Simulation summary

Cr3O8 (space group C2/m) by hybrid DFT (HSE06) -> calculated lowest direct bandgap 2.06 eV
Ga$_{2}$VCl$_{8}$ (space group C2/c) by hybrid DFT (HSE06) -> calculated lowest direct bandgap 3.85 eV
NaPuO$_{2}$ (space group C2/c) by hybrid DFT (HSE06) -> calculated lowest direct bandgap 2.01 eV
Mg$_{3}$Mn$_{3}$(AsO$_{4}$)$_{4}$ (space group P2$_{1}$/c) by hybrid DFT (HSE06) -> calculated lowest direct bandgap 3.64 eV